DFT results

* potassium sulfide (110) on a magnesium boron nitride (10-10) substrate: r2SCAN+rVV10 with HSE06 band edges valence offset (film less substrate) -0.615 eV, conduction offset (film less substrate) 0.162 eV
* sodium chloride (100) on an AlInP2(001) [zincblende (100)] substrate: r2SCAN+rVV10 with HSE06 band edges valence offset (film less substrate) -3.61 eV, conduction offset (film less substrate) 0.893 eV
* bismuth oxyselenide (103) on a cubic cadmium sulfide (110) substrate: r2SCAN+rVV10 with HSE06 band edges valence offset (film less substrate) 0.70 eV
* gadolinium stannate (110) on a LiAlSi(110) substrate: r2SCAN+rVV10 with HSE06 band edges (remark: 4f levels left out) valence offset (film less substrate) -3.96 eV, conduction offset (film less substrate) 0.14 eV
* lanthanum oxyorthosilicate (100) on a magnesium telluride (10-10) substrate: r2SCAN+rVV10 with HSE06 band edges valence offset (film less substrate) -2.66 eV, conduction offset (film less substrate) 0.465 eV
* scandium fluoride (100) on a digallium pentatelluride (121) substrate: r2SCAN+rVV10 with HSE06 band edges valence offset (film less substrate) -5.69 eV, conduction offset (film less substrate) 1.60 eV
* antimony trisulfide (100) on a zinc germanium arsenide (110) substrate: r2SCAN+rVV10 with HSE06 band edges valence offset (film less substrate) -1.10 eV, conduction offset (film less substrate) -0.33 eV
* AlInP2(112) [zincblende (110)] on a magnesium orthogermanate (110) substrate: r2SCAN+rVV10 with HSE06 band edges valence offset (film less substrate) 2.52 eV, conduction offset (film less substrate) -0.539 eV
* AlInP2(100) [zincblende (110)] on a germanium(110) substrate: r2SCAN+rVV10 (remark: not checked against measurements) valence offset (film less substrate) -1.23 eV, conduction offset (film less substrate) 0.21 eV
* lead iodide (0001) [4H polytype] on a hexagonal molybdenum ditelluride (0001) substrate: r2SCAN+rVV10 with HSE06 band edges valence offset (film less substrate) -1.39 eV, conduction offset (film less substrate) -0.395 eV
* R-3 CaPtF6(10-11) on Pnna GeAsSe(001): r2SCAN+rVV10 with HSE06 band edges valence offset (film less substrate) -2.04 eV, conduction offset (film less substrate) 0.330 eV
* barium sulfide (100) on a CaMg2Sb2(10-11) substrate, coincidence cell 2: r2SCAN+rVV10 with HSE06 band edges valence offset (film less substrate) -2.10 eV, conduction offset (film less substrate) -0.207 eV